## Zn15Ti16RuO48 (R3)
r2SCANh results
cell volume V (hexagonal axes, Z = 3): 2455 Å³
volume per atom: 10.23 Å³